monoclinic CdMgTe<sub>3</sub>Zn (space group Cc)
functional: HSE06
remark: doubtful: it includes the strain energy of another functional's geometry
E<sub>mix</sub> (ref. CdZn<sub>2</sub>Te<sub>3</sub> and CdMg<sub>2</sub>Te<sub>3</sub>, both Cc): 3.414 meV/atom